Calculated properties

Calculations on MgTiNb<sub>2</sub> (P6<sub>3</sub>/mmc, hexagonal) with r2SCAN (remark: the magnetic order is undecided) yield a total magnetic moment of 0.00 μB/formula unit.